Calculated properties

r2SCAN gives LaYBiSc3O9 in Cm a volume of the unit cell (Z = 2) of 399.0 Å³.
r2SCAN-L gives ScCuSn in #186 a volume of the unit cell of 115.4 Å³, a number of formula units Z of 2 and a volume per atom of 19.24 Å³.